{"formula": "MgCu2-type Al2Ca", "xc": "revPBE", "unit-cell volume (Z = 8) [Å³]": 526.6, "volume per atom [Å³]": 21.94}
{"formula": "CuLi2SbSe4", "sg": "No. 121", "xc": "r2SCAN+rVV10", "volume of the conventional unit cell (Z = 2) [Å³]": 377.8}
{"formula": "Fe12Pt2SiGe", "sg": "I4/mmm", "xc": "PBE", "cell volume (32 atoms) [Å³]": 393.3}
{"formula": "ordered Ge0.25Si0.75", "sg": "No. 59", "xc": "LDA", "unit cell volume (8 atoms) [Å³]": 162.6}
{"formula": "Ca2PdIrIn", "sg": "Pnma", "xc": "PBEsol", "unit cell volume (Z = 4) [Å³]": 436.6, "volume per atom [Å³]": 21.83}
{"formula": "HgPdBa2O4", "sg": "No. 123", "xc": "PBEsol", "conventional cell volume (8 atoms) [Å³]": 152.8}
{"formula": "SnNi4Lu", "sg": "No. 65", "xc": "r2SCAN", "unit cell volume [Å³]": 175.7, "number of atoms in the cell": 12}
{"formula": "VFeCo4S8", "sg": "No. 160", "xc": "PBEsol", "cell volume (hexagonal axes) [Å³]": 590.7, "number of formula units Z": 3, "volume per atom [Å³]": 14.06}
{"formula": "AgY5S4", "sg": "No. 12", "xc": "PET-MAD-S 1.6 (machine-learned potential)", "unit-cell volume [Å³]": 444.1, "number of atoms in the cell": 20}
{"formula": "antimony selenoiodide", "sg": "No. 62", "xc": "rev-vdW-DF2", "unit cell volume [Å³]": 384.9, "number of atoms in the cell": 12}
{"formula": "Mg2Zr5O12", "sg": "P1", "xc": "r2SCAN", "unit cell volume [Å³]": 219.5, "number of atoms in the cell": 19, "volume per atom [Å³]": 11.55}
{"formula": "Zn3Mg3Se4Te2", "sg": "No. 156", "xc": "PBEsol", "conventional cell volume [Å³]": 314.8, "number of atoms in the cell": 12, "volume per atom [Å³]": 26.23}
{"formula": "Sr2WTiO6", "sg": "C2/m", "xc": "r2SCAN", "unit cell volume (Z = 2) [Å³]": 245.9}
{"formula": "CoFe2B2", "sg": "No. 127", "xc": "SevenNet-0 (machine-learned potential)", "remark": "doubtful: it relaxed to a cell whose proportions differ from the given one's by over 8%", "unit cell volume (10 atoms) [Å³]": 86.12}
{"formula": "CdMg2Te3", "sg": "No. 9", "xc": "HSE06", "unit-cell volume [Å³]": 822.7, "number of atoms in the cell": 24, "volume per atom [Å³]": 34.28}
{"formula": "Hg2Be9Te9", "sg": "P3m1", "xc": "r2SCAN", "unit cell volume [Å³]": 484.0, "number of atoms in the cell": 20}
{"formula": "Zr2CrAsSe4", "sg": "No. 12", "xc": "r2SCAN+rVV10", "unit cell volume [Å³]": 733.8, "number of atoms in the cell": 32}
{"formula": "Ta", "sg": "Im-3m", "xc": "r2SCAN+SOC", "conventional cell volume (2 atoms) [Å³]": 36.15, "volume per atom [Å³]": 18.07}
{"formula": "Sr2SbBr", "sg": "No. 123", "xc": "AM05", "cell volume [Å³]": 140.6, "number of formula units Z": 1}
{"formula": "MnMo2Si", "sg": "No. 225", "xc": "PBEsol", "remark": "not the ground state", "volume of the unit cell (Z = 4) [Å³]": 216.1, "volume per atom [Å³]": 13.51}
{"formula": "CrKP2S7", "sg": "No. 5", "xc": "r2SCAN", "conventional cell volume [Å³]": 528.9, "number of atoms in the cell": 22}
{"formula": "Ag3Pd", "sg": "No. 194", "xc": "r2SCAN", "cell volume V (8 atoms) [Å³]": 133.0, "volume per atom [Å³]": 16.62}
{"formula": "Pb2OTe", "sg": "No. 115", "xc": "rev-vdW-DF2", "conventional cell volume [Å³]": 105.3, "number of atoms in the cell": 4, "volume per atom [Å³]": 26.32}
{"formula": "Pb2HfGeN4", "sg": "Cm", "xc": "SevenNet-0 (machine-learned potential)", "cell volume V [Å³]": 268.2, "number of formula units Z": 2, "volume per atom [Å³]": 16.77}